calcium yttrium tin nitride (Ca₂YSnN) [P4/mmm] by DFT-r2SCAN => energy above the ground-state hull 64 meV/atom, E_coh per atom 4.45 eV/atom, electronic DOS g(EF) 0.03 per eV per atom, Sommerfeld parameter γ from the bare DOS at EF 0.40 mJ/(mol K²), ρ 4.44 g/cm3, formation energy per atom including spin-orbit coupling -1.180 eV/atom
Y-Ni-Al compound YNiAl₂ [Pnma] by DFT-r2SCAN => energy above the ground-state hull 29 meV/atom, E_coh per atom 4.64 eV/atom, electronic DOS g(EF) 0.37 per eV per atom, Sommerfeld parameter γ from the bare DOS at EF 3.52 mJ/(mol K²), ρ 4.74 g/cm3
Ag-In compound Ag₅In₂ [C2/c] by DFT-r2SCAN => energy above the ground-state hull 36 meV/atom, E_coh per atom 2.75 eV/atom, electronic DOS g(EF) 0.31 per eV per atom, Sommerfeld parameter γ from the bare DOS at EF 5.11 mJ/(mol K²), ρ 9.69 g/cm3
zirconium nickel palladium arsenide (Zr₃NiPd₃As₄) [Pm] by DFT-r2SCAN => energy above the ground-state hull 22 meV/atom, E_coh per atom 5.04 eV/atom, electronic DOS g(EF) 0.11 per eV per atom, Sommerfeld parameter γ from the bare DOS at EF 2.9 mJ/(mol K²), ρ 8.08 g/cm3